Simulation summary

[r2SCAN meta-GGA] monoclinic Sr3Sc3Sb4 (space group Cm, #8): unit cell volume = 636.4 Å³, number of formula units Z = 2
[DFT (PBEsol)] Co2NiCu (space group I4/mmm): unit cell volume = 85.71 Å³, number of atoms in the cell = 8
[PBEsol+U] CdAg5 (space group F-43m): unit cell volume (Z = 4) = 439.5 Å³
[DFT (PBEsol)] tetragonal BaCu2P2 (space group P4/nmm, #129): unit cell volume (10 atoms) = 174.3 Å³
[r2SCAN meta-GGA] monoclinic Lu16HfZr15O56 (space group Cm, #8): unit cell volume = 2772 Å³, number of formula units Z = 2
[SevenNet-0 (machine-learned potential)] cubic ordered AlAs0.25P0.75 (space group P-43m, #215): unit cell volume (8 atoms) = 171.7 Å³, volume per atom = 21.46 Å³
[HSE06 hybrid DFT] spinel CdAl2O4: unit cell volume (Z = 8) = 585.8 Å³
[r2SCAN meta-GGA] trigonal Si7C4N4 (space group P3m1, #156): unit cell volume (15 atoms) = 155.9 Å³, volume per atom = 10.39 Å³
[r2SCAN meta-GGA] Fe2CoSn (space group Cmcm): unit cell volume = 225.6 Å³, number of formula units Z = 4
[DFT-LDA] monoclinic TaAs2 (space group C2/m, #12): unit cell volume = 207.8 Å³, number of atoms in the cell = 12
[PET-OMAD-S (machine-learned potential)] monoclinic Pb6S5Te (space group C2/m, #12): unit cell volume (24 atoms) = 648.0 Å³
[PET-OMat-S (machine-learned potential)] Ag (space group Fm-3m): unit cell volume = 71.45 Å³, number of atoms in the cell = 4, volume per atom = 17.86 Å³
[r2SCAN meta-GGA] Sc2TiO5 (space group Cmc21): unit cell volume (32 atoms) = 399.4 Å³, volume per atom = 12.48 Å³
[DFT (PBEsol)] triclinic Ba4Si3GeO12 (space group P1, #1): unit cell volume = 320.5 Å³, number of formula units Z = 1
[DFT (PBEsol)] hexagonal AuAgIn (space group P63/mmc, #194): unit cell volume = 110.3 Å³, number of formula units Z = 2
[DFT (PBEsol)] orthorhombic Mg2SnSiN4 (space group Aem2, #39): unit cell volume = 392.2 Å³, number of atoms in the cell = 32, volume per atom = 12.26 Å³